Calculations on pre-perovskite PbTiO3 with DFT (PBEsol) yield a volume of the conventional unit cell (Z = 8) of 578.8 Å³. With rev-vdW-DF2, we obtain for Ca3SnS4 (P4/mmm) a volume of the conventional unit cell (Z = 1) of 186.7 Å³ and a volume per atom of 23.34 Å³. Calculations on BaSiH2 (Pnma) with r2SCAN meta-GGA yield a volume of the conventional unit cell (Z = 4) of 297.8 Å³. With MEAM (force field), we obtain for FeMnNi3 (Cmcm) (remark: doubtful: it relaxed to a cell whose proportions differ from the given one's by over 8%) a volume of the conventional unit cell of 229.5 Å³ and a number of atoms in the cell of 20. Calculations on Fe2Co (P2_1/m) with r2SCAN meta-GGA yield a volume of the conventional unit cell of 68.70 Å³ and a number of atoms in the cell of 6. With PET-OMat-S (machine-learned potential), we obtain for Sn3Si5 (C2/c) a volume of the conventional unit cell of 821.3 Å³ and a number of formula units Z of 4. Calculations on CdNSe2S (P-1) with HSE06+D3(BJ) yield a volume of the conventional unit cell (Z = 2) of 191.1 Å³ and a volume per atom of 19.11 Å³. Calculations on WRh (Pmma) with r2SCAN meta-GGA yield a volume of the conventional unit cell (4 atoms) of 58.48 Å³. With r2SCAN+U, we obtain for Al5CrO8(OH)2 (P1) a volume of the conventional unit cell (Z = 1) of 144.2 Å³. Calculations on ZrTaAu8 (Cmmm) with DFT-LDA yield a volume of the conventional unit cell (Z = 2) of 338.8 Å³. With PET-OMAD-S (machine-learned potential), we obtain for ZrNb2TaSi8 (C222) a volume of the conventional unit cell of 355.3 Å³ and a number of formula units Z of 2. Calculations on BiMgZnInO6 (R3) with r2SCAN meta-GGA yield a volume of the conventional unit cell (hexagonal axes) of 354.9 Å³ and a number of formula units Z of 3.